First-principles data

Ga2PoSi (I-42d) by r2SCAN+rVV10 → total spin moment 0.00 μB per formula unit
CaHNa2Sb (P4/mmm) by HSE06 → total spin moment 0.00 μB per formula unit
P5Sc (P21/m) by r2SCAN → total spin moment 0.00 μB per formula unit
HgNi3O4 (P-3m1) by r2SCANh → total spin moment 0.00 μB per formula unit
Cu5O2(PO4)2 (P-1) by r2SCAN → total spin moment 0.00 μB per formula unit
Cr4Si5Ta2 (Ibam) by r2SCAN → total spin moment 0.00 μB per formula unit
Ba3Ge3La2 (P63/mcm) by r2SCAN → total spin moment 0.00 μB per formula unit
2H-NbTe2 (P63/mmc) by rev-vdW-DF2 → total spin moment 0.00 μB per formula unit
Pt3Ge5 (Pm) by r2SCAN → total spin moment 0.00 μB per formula unit
CuAlTe2 (P-4m2) by r2SCAN+rVV10 → total spin moment 0.00 μB per formula unit
chalcopyrite GaInP2 (I-42d) by r2SCAN → total spin moment 0.00 μB per formula unit
L21 Co2SiTi by PBE → total spin moment 2.0 μB per formula unit
NiSeTa2 (P4/nmm) by r2SCAN+rVV10 → total spin moment 0.63 μB per formula unit
Ba2O6RuTi (P4/mmm) by r2SCAN (remark: another spin order may be lower) → total spin moment 2.03 μB per formula unit
F8Mg2NiZn (P-1) by r2SCAN (remark: another spin order may be lower) → total spin moment 2.00 μB per formula unit
Ba2YAuO4 (P4/mmm) by r2SCAN → total spin moment 0.00 μB per formula unit
AgMoP2Se6 (C2) by rev-vdW-DF2 (remark: another spin order may be lower) → total spin moment 3.00 μB per formula unit
CrAu2 (P63/mmc) by PBEsol+SOC (remark: not the ground state) → total spin moment 3.77 μB per formula unit
Fe6MnSi (Cmmm) by r2SCAN → total spin moment 9.90 μB per formula unit
AsLaMn (P4/nmm) by LDA (remark: another spin order may be lower) → total spin moment 0.95 μB per formula unit
Br4Mo (C2/m) by r2SCAN+SOC (remark: another spin order may be lower) → total spin moment 0.99 μB per formula unit
BaYAuSe3 (C2/m) by r2SCAN+rVV10 → total spin moment 0.00 μB per formula unit
YRh3Si7 (R-3c) by r2SCAN → total spin moment 0.00 μB per formula unit
Ac3MnSi5 (P-62m) by r2SCAN → total spin moment 2.80 μB per formula unit